Calculated properties

| Formula | Symmetry | System | Functional | Relative volume change [%] |
|---|---|---|---|---|
| W5Mo4 | I4/mmm, tetragonal | pressurized to 2.5 GPa | DFT (r2SCAN) | -0.820 |
| TiS | P-6m2 | at 16 GPa | DFT (r2SCAN) | -8.612 |
| cadmium metagermanate | R-3c, rhombohedral | pressurized to 5 GPa | DFT-PBEsol | -2.363 |
| Ca4Zr3O10 | I4/mmm, tetragonal | pressurized to 4 GPa | hybrid DFT (HSE06) | -2.458 |
| BaSrRu2O6 | P63/mmc | at 2 GPa | DFT (r2SCAN) | -1.365 |
| ScSb | P63/mmc | at 2 GPa | DFT (r2SCAN) | -2.694 |